r2SCAN meta-GGA predicts that ScMnRh₂ (space group P4/mmm) has an energy above hull of 43 meV/atom, a cohesive energy of 5.29 eV/atom, a states at Fermi level of 0.36 per eV per atom, an unenhanced Sommerfeld coefficient of 3.36 mJ/(mol K²) and a density of 8.30 g/cm³.